DFT results

Cs2LiAlAs2 (Ibam, #72) by HSE06+D3 -> enthalpy of formation -0.8 eV/atom
Al3O3N (R-3m, #166), missing N atom, in the growth regime where the defect forms most readily by r2SCAN with HSE06 band edges (remark: further charges may be stable) -> formation energy at the VBM for charge state +3 -4.60 eV, formation energy at the VBM for charge state +2 -3.46 eV, formation energy at the VBM for charge state +1 -1.74 eV, formation energy at the VBM for charge state 0 3.47 eV, formation energy at the VBM for charge state -1 9.48 eV, formation energy at the VBM for charge state -2 15.50 eV
Au6Zn5 (Immm, #71) by r2SCAN -> ε1 at 633 nm -19, absorptive part ε2 of the complex permittivity for 633 nm light 8.4
Sc3Ir2In3 (P-62m, #189) by r2SCAN -> interband ε2 at 3 eV 13, interband ε2 at 5 eV 8.6
Sr4CaMg (P4/mmm, #123) by r2SCAN -> G-modulus 6.4 GPa, elastic modulus 16.8 GPa, negative ratio of transverse to axial strain 0.31, mass density 2.40 g/cm³, B 14.6 GPa, A^U 4.7
ZrPd4Au4 (I4/mmm, #139) by r2SCAN -> computed bandgap 0.0 eV
Pd2AuF8 (C2/m, #12) by r2SCAN -> elastic tensor component C44 5.9 GPa, elastic tensor component C55 13.1 GPa, elastic tensor component C66 11.4 GPa, elastic tensor component C15 -8.8 GPa, elastic tensor component C25 9.2 GPa, elastic tensor component C35 -0.4 GPa
Ca2Au6Si (Fm-3m) by r2SCAN (remark: elastically unstable) -> elastic tensor component C11 128 GPa, elastic tensor component C12 74.7 GPa, elastic tensor component C44 -5.2 GPa